DFT results

## Li8ThSe6 [R-3]
r2SCAN+SOC results
spin-orbit-induced spin splitting in the valence band: 0.00 meV
linear-in-k valence-band spin-splitting parameter: 0.00 eV Å
SOC-induced conduction-band spin splitting: 0.00 meV
linear spin-splitting coefficient of the conduction band: 0.00 eV Å

## SrPdAl3 [I4mm], sheared by +3.38% between the [001] and [110] axes
LDA results
N(E) within ~0.2 eV of E_F: 0.456 states/eV per atom
ΔE vs. the undeformed cell: 2.909 meV/atom
shear stress τ: 1.416 GPa